First-principles data

* amorphous Sr₂₀Ti₂₀O₆₀ (at.%), nitrogen atom occupying an oxygen site, mean over sites: DFT-HSE06 (remark: this method missed its lab check; a learned potential made the glass; often inside a band) Et − EV, vertical transition 0 → +1 0.10 eV, 0 → +1 charge transition level below the conduction band bottom, atoms fixed in the relaxed structure of charge state 0 4.71 eV
* amorphous Y₄₀O₆₀ (at.%), niobium atom occupying an yttrium site, mean over sites: DFT-HSE06 (remark: this method missed its lab check; a learned potential made the glass) Et − EV, vertical transition -1 → 0 3.35 eV, -1 → 0 charge transition level below the conduction band bottom, atoms fixed in the relaxed structure of charge state -1 1.85 eV
* amorphous Si3N4, Sn on Si's site, mean over sites: DFT-HSE06 (remark: this method missed its lab check in oxides; a learned potential made the glass) Et − EV, vertical transition -1 → 0 1.35 eV, -1 → 0 charge transition level below the conduction band bottom, atoms fixed in the relaxed structure of charge state -1 2.87 eV, Et − EV, vertical transition -1 → -2 3.59 eV, -1 → -2 charge transition level below the conduction band bottom, atoms fixed in the relaxed structure of charge state -1 0.63 eV, Et − EV, vertical transition -2 → -1 1.12 eV, -2 → -1 charge transition level below the conduction band bottom, atoms fixed in the relaxed structure of charge state -2 3.05 eV
* amorphous Hf₃₃.₃₃O₆₆.₆₇ (at.%), titanium atom occupying a hafnium site, mean over sites: DFT-HSE06 (remark: this method missed its lab check; a learned potential made the glass) Et − EV, vertical transition +1 → 0 2.53 eV, +1 → 0 charge transition level below the conduction band bottom, atoms fixed in the relaxed structure of charge state +1 3.12 eV, Et − EV, vertical transition 0 → -1 4.95 eV, 0 → -1 charge transition level below the conduction band bottom, atoms fixed in the relaxed structure of charge state 0 0.66 eV, Et − EV, vertical transition -1 → 0 2.72 eV, -1 → 0 charge transition level below the conduction band bottom, atoms fixed in the relaxed structure of charge state -1 2.89 eV
* amorphous Si₄₀N₄₀O₂₀ (at.%), scandium atom occupying a silicon site, mean over sites: DFT-HSE06 (remark: this method missed its lab check in oxides; a learned potential made the glass; only 3 of 6 sites gave a value) Et − EV, vertical transition 0 → -1 1.89 eV, 0 → -1 charge transition level below the conduction band bottom, atoms fixed in the relaxed structure of charge state 0 2.96 eV
* amorphous La₄₀O₆₀ (at.%), thallium atom occupying a lanthanum site, mean over sites: DFT-HSE06 (remark: this method missed its lab check; a learned potential made the glass) Et − EV, vertical transition +1 → 0 2.32 eV, +1 → 0 charge transition level below the conduction band bottom, atoms fixed in the relaxed structure of charge state +1 2.43 eV, Et − EV, vertical transition 0 → -1 4.26 eV, 0 → -1 charge transition level below the conduction band bottom, atoms fixed in the relaxed structure of charge state 0 0.50 eV, Et − EV, vertical transition -1 → 0 0.89 eV, -1 → 0 charge transition level below the conduction band bottom, atoms fixed in the relaxed structure of charge state -1 3.87 eV
* amorphous Ti₃₃.₃₃O₆₆.₆₇ (at.%), bromine interstitial defect, mean over sites: DFT-HSE06 (remark: this method missed its lab check; a learned potential made the glass) Et − EV, vertical transition 0 → +1 0.91 eV, 0 → +1 charge transition level below the conduction band bottom, atoms fixed in the relaxed structure of charge state 0 3.33 eV, Et − EV, vertical transition 0 → -1 3.61 eV, 0 → -1 charge transition level below the conduction band bottom, atoms fixed in the relaxed structure of charge state 0 0.63 eV, Et − EV, vertical transition -1 → 0 0.66 eV, -1 → 0 charge transition level below the conduction band bottom, atoms fixed in the relaxed structure of charge state -1 3.59 eV
* amorphous Al₄₂.₈₆N₁₄.₂₉O₄₂.₈₆ (at.%), gold atom occupying an aluminum site, mean over sites: DFT-HSE06 (remark: this method missed its lab check in oxides; a learned potential made the glass) Et − EV, vertical transition -2 → -1 1.16 eV, -2 → -1 charge transition level below the conduction band bottom, atoms fixed in the relaxed structure of charge state -2 3.37 eV